First-principles data

Crystal	Symmetry	Method	Result
MnSb2F8	C2/m	r2SCAN+U+rVV10	elastic stiffness constant C11 59.6 GPa; elastic stiffness constant C12 12.6 GPa; elastic stiffness constant C13 30.7 GPa; elastic stiffness constant C22 131 GPa; elastic stiffness constant C23 25.6 GPa; elastic stiffness constant C33 50.1 GPa
Sr4TiN4	P-1	r2SCAN meta-GGA	average volume per atom 18.4 Å³/atom